First-principles data

According to r2SCAN, orthorhombic RbAg2F5 in Cmmm, no. 65 has a net moment of 0.00 μB/atom.
According to r²SCAN+D4, monoclinic Ti5Se8 in C2/m, no. 12 has a density of 5.38 g/cm³, an energy above competing phases of -9 meV/atom and a states at Fermi level of 0.41 per eV per atom.
According to r2SCAN, Mg4Cu3As4 in P-42m has an energy of formation of -0.46 eV/atom.
At the r²SCAN+rVV10 level, hexagonal YNi3Be2 in P6/mmm, no. 191 shows a volume of 12.2 Å³/atom.
At the LDA level, monoclinic Sc(SCN)S in P2_1/m, no. 11 shows an electronic permittivity of 5.51, a lowest optical vibration at Γ of 9 cm⁻¹, a highest vibration at Γ, with the longitudinal shift of 2008 cm⁻¹, a total width of the hyperbolic ranges of 239 cm⁻¹ and a lowest polar vibration of 9 cm⁻¹.
According to r2SCAN, TiO2-II in Pbcn has a density of 4.33 g/cm³, an energy above competing phases of 8 meV/atom and a cohesive energy of 6.77 eV/atom. When TiO2 (Pbcn) is measured, the density is 4350 kg/m³ (α-PbO2 type, orthorhombic, theoretical (X-ray) density). When TiO2 (phase not stated) is measured, the cohesive energy is 6.609 eV per atom (enthalpy of atomisation at 298.15 K).
According to r²SCAN, for the best-conducting or the mean polarisation, tetragonal Pd4Pt5In2Sn in P4/mmm, no. 123 (remark: above a zero of ε1 at 0.89 eV that is too damped to count) has an energy of the lowest plasmon for the best-conducting or the mean polarisation of 22.25 eV.
At the r²SCAN+rVV10 level, Li2RhIr in Pnma shows a spin polarisation of the current, negative for the minority spin of 0.0 %, a root-mean-square Fermi velocity of 6.70 10⁵ m/s, a lowest plasma frequency of any direction of 0.46 eV, a resistivity times mean free path of 8.1 10⁻¹⁶ Ω m², a resistivity times mean free path, along the best axis of 4.9 10⁻¹⁶ Ω m² and a highest plasma frequency of any direction of 9.18 eV.
According to r2SCAN, tetragonal Cu2MoSe4 in I-42m, no. 121 has a mean electron mass of 1.98 m_e.
At the PET-OMAD-S (machine-learned potential) level, cubic ordered SrTe0.75Se0.25 in Pm-3m, no. 221 shows a shear modulus (Hill average) of 22.40 GPa, a Young's modulus (Hill average) of 56.35 GPa, a highest zone-centre vibration of the computed cell of 141.5 cm⁻¹, an energy of mixing from SrSe and SrTe in the Fm-3m structure of 26.63 meV/atom, a Poisson's ratio (Hill average) of 0.258 and a longitudinal speed of sound in a polycrystal of 3.747 km/s.
According to r²SCAN+rVV10, CsHgI3 in Pmm2 has a density of 5.55 g/cm³, an energy above competing phases of 2 meV/atom and a cohesive energy of 2.11 eV/atom.
At the r²SCAN, from the optical spectrum level, Ac2CdH2 in I4/mmm (wavelength: 633, thickness: 10) shows a plasma energy of the free electrons of 3.85 eV.